{"compound": "Ge3SnC4", "space_group": "Pm", "method": "DFT (PBEsol)", "unit cell volume [Å³]": 112.1, "number of formula units Z": 1, "volume per atom [Å³]": 14.01}